When Cu4CdZnSn2S8 [P-42m] is calculated with r2SCAN meta-GGA, the E_form is -0.55 eV/atom. We ran r2SCAN+rVV10 on Pm-3m TaIr3(100) on Fm-3m TaC(100) and found that its separation work is 3.74 J/m², its minimum distance across the interface d_min is 2.02 Å and its contact potential difference V_CPD is 1.53 eV. We ran r2SCAN+rVV10 on monoclinic Ga2TeSeS [Cc, monoclinic] and found that its slope of Eg versus pressure is 43.4 meV/GPa, its theoretical ∂Eg/∂(ln V) is -1.42 eV, its theoretical hydrostatic deformation potential of the lowest direct gap (dE/d ln V) is -1.42 eV and its bulk modulus −V(∂P/∂V) is 32.6 GPa. When the (0 1 0) facet of orthorhombic Ti6WIr5 [Cmmm, orthorhombic] (12.9 Å slab) is calculated with SOGGA, the work function is 4.49 eV. We ran HSE06 hybrid DFT on Fe on Ga's site next to interstitial N in wurtzite GaN [P63mc] and found that its charge-state transition level (2+/+) referenced to the VBM is 0.28 eV, its charge-state transition level (2+/+) under the CBM is 2.92 eV, its charge-state transition level (+/0) referenced to the VBM is 1.58 eV, its charge-state transition level (+/0) under the CBM is 1.61 eV, its charge-state transition level (0/-) referenced to the VBM is 2.60 eV and its charge-state transition level (0/-) under the CBM is 0.60 eV. We ran r2SCAN+rVV10 on InGaTeO6 [P321] and found that its volume per atom is 11.2 Å3/atom. We ran PET-OMAD-S (machine-learned potential) on orthorhombic Ca3Pd2 [Immm, orthorhombic] and found that its lowest optical phonon frequency at Γ (imaginary shown as negative) is 64.64 cm^-1. When Zr4NiCu [I422] is calculated with r2SCAN meta-GGA, the cell length a is 6.575 Å and the c is 5.172 Å. We ran r2SCAN+rVV10 on C24H30Cl4N4O2 [P-1] and found that its EFG Vzz (O) is -12.7 ×10²¹ V/m², its oxygen electric field gradient (EFG) asymmetry parameter is 0.80, its modulus of the oxygen nuclear quadrupole coupling e²Qq/h is 7.89 MHz and its O NQR frequency ν_NQR (highest line) is 2.15 MHz. We ran r2SCAN+U+rVV10 on the (1 0 0) facet of orthorhombic CuMnVO4 [Cmcm, orthorhombic] and found that its γ_surf is 0.88 J/m². We ran r2SCAN meta-GGA on Cu on Zn's site next to Li on Zn's site in wurtzite ZnO [P63mc] (remark: Li_Zn probably holds its hole too weakly here) and found that its association energy (Cu(Zn)^+ + Li(Zn)^- ⇌ (Cu(Zn)–Li(Zn))^0, energy cost of separating the pair) is 0.47 eV and its association energy (Cu(Zn)^0 + Li(Zn)^- ⇌ (Cu(Zn)–Li(Zn))^-, energy cost of separating the pair) is 0.09 eV. We ran r2SCAN+rVV10 with HSE06 band edges on MoSe2 (0001) (P6_3/mmc)/YBO3 (100) (Cmcm) and found that its Ev(MoSe2) - Ev(YBO3) is 1.71 eV and its Ec(MoSe2) - Ec(YBO3) is -4.00 eV. When a neutral As-on-In antisite (next to 2 As and 2 Sb) in In5AsSb4 [Cm] (30-atom cell) is calculated with HSE12s+SOC, the theoretical largest energy gap near the Fermi level is 0.517 eV and the theoretical energy separation between the highest filled and lowest empty states is 0.517 eV. When rhombohedral potassium metaniobate [R3m, rhombohedral] (+2.25% shear, axes [11-20] and [1-100]) is calculated with optPBE-vdW (remark: doubtful), the harmonic mean of the directional hole effective masses is 1.644 m_e. We ran r2SCAN+rVV10 on TaSiHfOx glass (Ta:Si:Hf = 44:37:19) (remark: a learned potential made the glass; this method failed its lab check; its conductivities tend to be low) and found that its κAF at 300 K is 0.603 W/mK and its thermal diffusivity at 300 K is 0.296 mm²/s. When monoclinic MgSn2Se4 [C2, monoclinic] is calculated with r2SCAN+rVV10 shifted to the HSE06 gap, the theoretical offset of the absorption onset above the band gap is 0.27 eV, the photon energy hν at the 10 per micron onset of direct absorption is 1.96 eV, the absorption coefficient at 589 nm from direct transitions is 14 per μm and the ideal solar cell efficiency η (thickness L = 0.5 μm, direct absorption) is 24.8 %.